First-principles data

formula & symmetry & method & result \\
\hline
CaI$_{2}$ (calcium iodide) & P$\bar{3}$m1, no. 164 & vdW-DF3-opt2 & cell volume V (3 atoms) 117.8 Å³ \\
TaNi3 & P21/m & PBE0 & cell volume V 191.0 Å³; number of formula units Z 4 \\
Ca2HgZnSe4 & R3m & vdW-DF2 & cell volume V (hexagonal axes) 802.4 Å³; number of atoms in the cell 24 \\
Au2HgGeTeSSe2 & P1 & DFT (PBEsol) & cell volume V (8 atoms) 200.4 Å³ \\